Calculations on Li4MoO5 (P-1, no. 2) with r2SCAN+U yield a unit cell volume of 175.8 Å³ and a number of formula units Z of 2.

Calculations on Sn2SiGeO8 (P1, no. 1) with PBE yield a conventional cell volume (12 atoms) of 239.0 Å³.

Calculations on Al2BiSbO8 (Immm, no. 71) with HISS+SOC yield a cell volume V of 248.8 Å³, a number of formula units Z of 2 and a volume per atom of 10.37 Å³.

Calculations on TaGe (Cmcm, no. 63) with MACE-MPA-0 (machine-learned potential) (remark: doubtful: it relaxed to a cell whose proportions differ from the given one's by over 8%) yield a cell volume V of 133.6 Å³, a number of atoms in the cell of 8 and a volume per atom of 16.70 Å³.